First-principles data

compound & symmetry & method & result \\
\hline
LuReN3 & Pnma & r²SCAN & cell volume V (20 atoms) 223.0 Å³ \\
KB6 & Pm-3m & optB86b-vdW & conventional cell volume 74.76 Å³; number of formula units Z 1 \\
ZrGeO4 & I-4m2 & GGA-PBE & volume of the conventional unit cell (Z = 2) 153.9 Å³ \\
Cd2Mg2S3Se & R3m & r2SCAN+D4 & unit-cell volume (hexagonal axes) 591.4 Å³; number of atoms in the cell 24 \\
Ni2AgAl3 & P3m1 & PET-OMat-S (machine-learned potential) & cell volume 84.79 Å³; number of formula units Z 1 \\
LaZrNO2 & Imma & MACE-MPA-0+D3(BJ) (machine-learned potential) & unit cell volume 282.9 Å³; number of formula units Z 4 \\
hexagonal Sb2Te & P-3m1 & r2SCAN+rVV10 & cell volume (9 atoms) 286.2 Å³ \\
CaCd2P2 & P-3m1 & r2SCAN+D3(BJ) & unit cell volume (Z = 1) 109.9 Å³ \\